First-principles data

MgHgS2 in P3m1
functional: r2SCAN
mean CLTE (1000 K): 5.6 10⁻⁶/K
mean CLTE (1300 K): 5.6 10⁻⁶/K

MgZn2O3 in Immm, mobile electrons
functional: r2SCAN + SOC
Seebeck coefficient S at T = 300 K and doping concentration 1e+18 cm⁻³: -324 uV/K
Seebeck coefficient S at T = 300 K and doping concentration 1e+19 cm⁻³: -144 uV/K
Seebeck coefficient S at T = 300 K and doping concentration 1e+20 cm⁻³: -38 uV/K